r²SCAN + SOC predicts that HfTi2Ni3PdAs4 [Pm, No. 6] (remark: The undoped crystal's own electrons and holes change the coefficient by 10 μV/K or more up to 10²⁰ per cm³ at 300 K, up to 10²¹ at 600 K and up to 10²¹ at 900 K, and the second set's often at heavier doping and lower temperature too. Those values, of which some even have their sign reversed, hang on the overlap, and on giving electrons and holes the same relaxation time. r2SCAN can close a real gap. HSE06 gives these bands no gap) has an undoped Seebeck coefficient at 300 K of -14 μV/K, an undoped Seebeck coefficient at 600 K of -6 μV/K and an undoped Seebeck coefficient at 900 K of -2 μV/K. HSE06 + SOC gives CuInGeSe4 [I-4] a Sa (undoped, 900 K) of -644 μV/K and a Seebeck coefficient along c at zero doping and T = 900 K of -452 μV/K. r²SCAN + SOC gives SeS [C2, No. 5] an intrinsic Seebeck coefficient along the direction of highest electrical conductivity at 900 K of -641 μV/K, a S (undoped, second-best conducting axis, 900 K) of 291 μV/K and a 900 K undoped thermopower along the axis of third-highest σ of -487 μV/K. HSE06 + SOC gives Zr2Ni2GaBi [I-42d, No. 122] an undoped Seebeck coefficient at 300 K of -410 μV/K, an undoped Seebeck coefficient at 600 K of -217 μV/K and an undoped Seebeck coefficient at 900 K of -177 μV/K. HSE06 + SOC gives BeSnSb2 [I-42d, No. 122] a Sa (undoped, 300 K) of -72 μV/K, a Sa (undoped, 600 K) of -62 μV/K, a Sa (undoped, 900 K) of -49 μV/K, a Seebeck coefficient along c at zero doping and T = 300 K of 365 μV/K, a Seebeck coefficient along c at zero doping and T = 600 K of 282 μV/K and a Seebeck coefficient along c at zero doping and T = 900 K of 237 μV/K. r²SCAN + SOC predicts that CuGeAsS [R3m, No. 160] (remark: The undoped crystal's own electrons and holes change the coefficient by 10 μV/K or more up to 10²⁰ per cm³ at 300 K, up to 10²⁰ at 600 K and up to 10²¹ at 900 K, and the second set's often at heavier doping and lower temperature too. Those values, of which some even have their sign reversed, hang on the overlap, and on giving electrons and holes the same relaxation time. r2SCAN can close a real gap. HSE06 gives these bands a gap of 0.40 eV) has a Sa (undoped, 300 K) of -56 μV/K, a Sa (undoped, 600 K) of -64 μV/K, a Sa (undoped, 900 K) of -70 μV/K, a Seebeck coefficient along c at zero doping and T = 300 K of -110 μV/K, a Seebeck coefficient along c at zero doping and T = 600 K of -117 μV/K and a Seebeck coefficient along c at zero doping and T = 900 K of -120 μV/K. HSE06 + SOC gives Sb2AsSe2 [C2/m] a 300 K undoped thermopower along the axis of third-highest σ of 214 μV/K, a 600 K undoped thermopower along the axis of third-highest σ of 199 μV/K and a 900 K undoped thermopower along the axis of third-highest σ of 212 μV/K. HSE06 + SOC predicts that KSnSb [P6_3mc, No. 186] has an undoped Seebeck coefficient at 600 K of -137 μV/K and an undoped Seebeck coefficient at 900 K of -136 μV/K. r²SCAN + SOC gives V3Zn2N [P4132] (remark: The undoped crystal's own electrons and holes change the coefficient by 10 μV/K or more up to 10²¹ per cm³ at 300 K, up to 10²¹ at 600 K and up to 10²¹ at 900 K, and the second set's often at heavier doping and lower temperature too. Those values, of which some even have their sign reversed, hang on the overlap, and on giving electrons and holes the same relaxation time. r2SCAN can close a real gap. HSE06 gives these bands no gap) an undoped Seebeck coefficient at 300 K of -37 μV/K, an undoped Seebeck coefficient at 600 K of -20 μV/K and an undoped Seebeck coefficient at 900 K of 1 μV/K. r²SCAN + SOC gives AgCuZnSnSe4 [I-4] (remark: The undoped crystal's own electrons and holes change the coefficient by 10 μV/K or more up to 10¹⁸ per cm³ at 300 K, up to 10¹⁹ at 600 K and up to 10²⁰ at 900 K, and the second set's often at heavier doping and lower temperature too. Those values, of which some even have their sign reversed, hang on the gap, and on giving electrons and holes the same relaxation time. r2SCAN usually makes a gap too narrow. HSE06 gives these bands a gap of 0.75 eV) an undoped Seebeck coefficient at 300 K of -157 μV/K, an undoped Seebeck coefficient at 600 K of -99 μV/K and an undoped Seebeck coefficient at 900 K of -88 μV/K. HSE06 + SOC predicts that MgTiN2 [R-3m] has an undoped Seebeck coefficient at 600 K of -91 μV/K and an undoped Seebeck coefficient at 900 K of -87 μV/K. HSE06 + SOC predicts that AuInSnSe3 [Cmcm, No. 63] has a Seebeck coefficient along c at zero doping and T = 300 K of 79 μV/K, a Seebeck coefficient along c at zero doping and T = 600 K of -47 μV/K and a Seebeck coefficient along c at zero doping and T = 900 K of -58 μV/K. r²SCAN + SOC predicts that WMo2Te2Se4 [P3m1, No. 156] (remark: The undoped crystal's own electrons and holes change the coefficient by 10 μV/K or more up to 10¹⁹ per cm³ at 600 K and up to 10²⁰ at 900 K, and the second set's often at heavier doping and lower temperature too. Those values, of which some even have their sign reversed, hang on the gap, and on giving electrons and holes the same relaxation time. r2SCAN usually makes a gap too narrow. HSE06 gives these bands a gap of 0.69 eV) has a Sa (undoped, 300 K) of -244 μV/K, a Sa (undoped, 600 K) of -160 μV/K and a Sa (undoped, 900 K) of -139 μV/K. HSE06 + SOC gives RbAuTe [Pmma, No. 51] a Sa (undoped, 900 K) of -218 μV/K, an intrinsic Sbb(900 K) of -79 μV/K and a Seebeck coefficient along c at zero doping and T = 900 K of -359 μV/K. HSE06 + SOC predicts that HfTe5 [Cmcm] has a Seebeck coefficient along c at zero doping and T = 300 K of -118 μV/K, a Seebeck coefficient along c at zero doping and T = 600 K of -135 μV/K and a Seebeck coefficient along c at zero doping and T = 900 K of -125 μV/K. HSE06 + SOC predicts that CaB6 [Pm-3m, No. 221] has an undoped Seebeck coefficient at 300 K of 1 μV/K, an undoped Seebeck coefficient at 600 K of 4 μV/K and an undoped Seebeck coefficient at 900 K of 4 μV/K. HSE06 + SOC gives Zr2Ni2AlBi [I-42d, No. 122] a Sa (undoped, 600 K) of -337 μV/K, a Sa (undoped, 900 K) of -262 μV/K, a Seebeck coefficient along c at zero doping and T = 600 K of -390 μV/K and a Seebeck coefficient along c at zero doping and T = 900 K of -322 μV/K. HSE06 + SOC predicts that Ag4Hg3Sn2Se9 [P1, No. 1] has an undoped Seebeck coefficient at 600 K of -628 μV/K and an undoped Seebeck coefficient at 900 K of -449 μV/K. r²SCAN + SOC predicts that hexagonal ErH3 (remark: The undoped crystal's own electrons and holes change the coefficient by 10 μV/K or more up to 10¹⁹ per cm³ at 300 K, up to 10²⁰ at 600 K and up to 10²⁰ at 900 K, and the second set's often at heavier doping and lower temperature too. Those values hang on the gap, and on giving electrons and holes the same relaxation time. r2SCAN can close a real gap. In the DFT code and without spin-orbit coupling, HSE06 gives these bands a gap of 0.15 eV) has a Sa (undoped, 300 K) of 1 μV/K, a Sa (undoped, 600 K) of 2 μV/K, a Sa (undoped, 900 K) of 3 μV/K, a Seebeck coefficient along c at zero doping and T = 300 K of 16 μV/K, a Seebeck coefficient along c at zero doping and T = 600 K of 22 μV/K and a Seebeck coefficient along c at zero doping and T = 900 K of 24 μV/K. r²SCAN + SOC gives CdAl4P4Se [R3m, No. 160] an undoped Seebeck coefficient at 900 K of -613 μV/K. HSE06 + SOC predicts that ZrCuSiAs-type LaZnAsO has an undoped Seebeck coefficient at 600 K of -402 μV/K and an undoped Seebeck coefficient at 900 K of -250 μV/K. r²SCAN + SOC gives Sc2Rh5AlB2 [P4/mbm, No. 127] (remark: The undoped crystal's own electrons and holes change the coefficient by 10 μV/K or more up to 10²¹ per cm³ at 300 K, up to 10²¹ at 600 K and up to 10²¹ at 900 K, and the second set's often at heavier doping and lower temperature too. Those values hang on the overlap, and on giving electrons and holes the same relaxation time. r2SCAN can close a real gap. HSE06 gives these bands no gap) a Sa (undoped, 300 K) of 45 μV/K, a Sa (undoped, 600 K) of 72 μV/K, a Sa (undoped, 900 K) of 80 μV/K, a Seebeck coefficient along c at zero doping and T = 300 K of 12 μV/K, a Seebeck coefficient along c at zero doping and T = 600 K of 9 μV/K and a Seebeck coefficient along c at zero doping and T = 900 K of -4 μV/K. r²SCAN + SOC predicts that Cu2HgSiTeS3 [Cm, No. 8] (remark: The undoped crystal's own electrons and holes change the coefficient by 10 μV/K or more up to 10¹⁸ per cm³ at 600 K and up to 10¹⁹ at 900 K, and the second set's often at heavier doping and lower temperature too. Those values, of which some even have their sign reversed, hang on the gap, and on giving electrons and holes the same relaxation time. r2SCAN usually makes a gap too narrow. HSE06 gives these bands a gap of 1.21 eV) has an undoped Seebeck coefficient at 300 K of -499 μV/K, an undoped Seebeck coefficient at 600 K of -265 μV/K and an undoped Seebeck coefficient at 900 K of -194 μV/K. r²SCAN + SOC gives rhombohedral BaBiO3 (remark: The undoped crystal's own electrons and holes change the coefficient by 10 μV/K or more up to 10¹⁸ per cm³ at 300 K, up to 10²⁰ at 600 K and up to 10²⁰ at 900 K, and the second set's often at heavier doping and lower temperature too. Those values, of which some even have their sign reversed, hang on the gap, and on giving electrons and holes the same relaxation time. r2SCAN usually makes a gap too narrow. HSE06 gives these bands a gap of 0.67 eV) a Sa (undoped, 300 K) of -187 μV/K, a Sa (undoped, 600 K) of -98 μV/K, a Sa (undoped, 900 K) of -74 μV/K, a Seebeck coefficient along c at zero doping and T = 300 K of -108 μV/K, a Seebeck coefficient along c at zero doping and T = 600 K of -50 μV/K and a Seebeck coefficient along c at zero doping and T = 900 K of -42 μV/K.